## P-1 HfZrO4(110) [baddeleyite (110)] on P63/m PrBr3(11-20)
r2SCAN+rVV10 results
work of separation W_sep: 0.285 J m⁻²
shortest interatomic distance across the interface: 2.97 Å
interfacial dipole: 0.265 eV

## film of LaCuO3(01-12) on ZrS(001)
r2SCAN+rVV10 results
work of separation W_sep: 1.73 J m⁻²
shortest interatomic distance across the interface: 1.85 Å
work function of LaCuO3 minus that of ZrS: 0.21 eV

## P63mc MgTe(10-10) on R-3 CaPdF6(10-11), fit 2
r2SCAN+rVV10 results
work of separation W_sep: 3.14 J m⁻²
shortest interatomic distance across the interface: 1.83 Å
interfacial dipole: -0.472 eV

## Cmc21 ZrGeTe4(010) on Pnma SrTa2O6(001)
r2SCAN+rVV10 results
work of separation W_sep: 0.39 J m⁻²
shortest interatomic distance across the interface: 2.75 Å
interfacial dipole: -0.27 eV

## film of Li(110) on NbGa3(112), coincidence cell 2
r2SCAN+rVV10 results
work of separation W_sep: 1.76 J m⁻²
shortest interatomic distance across the interface: 2.49 Å
work function of Li minus that of NbGa3: -1.18 eV

## film of LiZn(111) on Bi2O3(010)
r2SCAN+rVV10 results
remark: this method failed a lab check: work of separation
work of separation W_sep: 1.66 J m⁻²

## film of ZnSnP2(101) on CdSiAs2(101), coincidence cell 2
r2SCAN+rVV10 results
ideal work of separation: 1.67 J m⁻²
shortest interatomic distance across the interface: 2.28 Å
interfacial dipole: 0.26 eV

## film of Cu2CdSnTe4(001) on Rh2S3(100)
r2SCAN+rVV10 results
work of separation W_sep: 1.00 J m⁻²
shortest interatomic distance across the interface: 2.31 Å
interfacial dipole: -0.81 eV

## P-3m1 HfS2(0001) on P-4m2 InGaP2(100) [zincblende (110)]
r2SCAN+rVV10 results
work of separation W_sep: 0.247 J m⁻²
shortest interatomic distance across the interface: 3.14 Å
interfacial dipole: 0.119 eV

## Cc Cu2SiS3(010) on Pn-3m Cu2O(110), fit 2
r2SCAN+rVV10 results
work of separation W_sep: 1.04 J m⁻²
shortest interatomic distance across the interface: 1.62 Å
interfacial dipole: 0.247 eV

## film of TlI(001) on AlGaAs2(100) [zincblende (110)]
r2SCAN+rVV10 results
work of separation W_sep: 0.561 J m⁻²
shortest interatomic distance across the interface: 2.67 Å
interfacial dipole: -0.904 eV

## film of ScF3(100) on BaSnO3(100)
r2SCAN+rVV10 results
work of separation W_sep: 0.39 J m⁻²
shortest interatomic distance across the interface: 2.15 Å
interfacial dipole: -1.01 eV

## P63/mmc Ho(10-10) on P63/mmc Mg3BN3(10-10)
r2SCAN+rVV10 results
remark: this method failed a lab check: work of separation
work of separation W_sep: 2.13 J m⁻²

## film of Fe4N(100) on NbGa3(001)
r2SCAN+rVV10 results
work of separation W_sep: 4.60 J m⁻²
shortest interatomic distance across the interface: 2.56 Å
work function of Fe4N minus that of NbGa3: -0.209 eV

## film of TiSi2(021) (Cmcm) on Hf5Ge3(10-10)
r2SCAN+rVV10 results
work of separation W_sep: 3.59 J m⁻²
shortest interatomic distance across the interface: 2.51 Å
work function of TiSi2 minus that of Hf5Ge3: 1.24 eV

## film of LiRhO2(10-14) on cubic GeTe(100)
r2SCAN+rVV10 results
work of separation W_sep: 1.38 J m⁻²
shortest interatomic distance across the interface: 1.93 Å
interfacial dipole: -0.214 eV

## film of monoclinic HfZrO4(001) [ferroelectric hafnia (100)] on CaWO4(001)
r2SCAN+rVV10 results
work of separation W_sep: 2.27 J m⁻²
shortest interatomic distance across the interface: 2.21 Å
interfacial dipole: 0.388 eV

## film of LaPt2(111) on PtCoO2(01-12), coincidence cell 2
r2SCAN+rVV10 results
work of separation W_sep: 2.64 J m⁻²
shortest interatomic distance across the interface: 2.09 Å
work function of LaPt2 minus that of PtCoO2: -1.15 eV

## F-43m GaAs(111)B on Pnma PbBr2(001)
r2SCAN+rVV10 results
work of separation W_sep: 0.262 J m⁻²
shortest interatomic distance across the interface: 2.36 Å
interfacial dipole: 0.0840 eV

## film of t-HfO2(100) on VFeSb(110), coincidence cell 2
r2SCAN+rVV10 results
work of separation W_sep: 1.70 J m⁻²
shortest interatomic distance across the interface: 1.87 Å
interfacial dipole: -1.49 eV

## film of MgGeP2(110) on AgAlSe2(110)
r2SCAN+rVV10 results
ideal work of separation: 1.45 J m⁻²
shortest interatomic distance across the interface: 2.33 Å
interfacial dipole: -0.19 eV

## film of ZrPtGe(101) on Ba3SiO5(112)
r2SCAN+rVV10 results
remark: this method failed a lab check: work of separation
work of separation W_sep: 1.15 J m⁻²

## film of Li(100) on Pd2Ge(10-10)
r2SCAN+rVV10 results
work of separation W_sep: 2.32 J m⁻²
shortest interatomic distance across the interface: 2.49 Å
work function of Li minus that of Pd2Ge: -1.58 eV

## Im-3m Li(110) on Fm-3m Ni(111), fit 4
r2SCAN+rVV10 results
work of separation W_sep: 2.41 J m⁻²
shortest interatomic distance across the interface: 2.31 Å
work function of Li minus that of Ni: -1.59 eV